When NaZnAs (P4/nmm, #129) (-1.5% equibiaxial strain in (001)) is calculated with PBEsol, the lowest optical phonon at the zone centre (negative if imaginary) is 68.05 cm⁻¹, the mean lattice thermal conductivity at 300 K is 2.823 W/(m K), the lattice thermal conductivity across the c axis at 300 K is 3.411 W/(m K), the lattice thermal conductivity along the c axis at 300 K is 1.646 W/(m K) and the mean lattice thermal conductivity at 300 K with a single isotope of each element is 2.837 W/(m K).
When GaAl2AsSb2 (I-4m2, #119) is calculated with PET-OMAD-S+D3(BJ) (machine-learned potential), the lowest optical phonon at the zone centre (negative if imaginary) is 53.73 cm⁻¹, the mean lattice thermal conductivity at 300 K is 20.80 W/(m K), the lattice thermal conductivity across the c axis at 300 K is 23.40 W/(m K) and the mean lattice thermal conductivity at 300 K with a single isotope of each element is 21.12 W/(m K).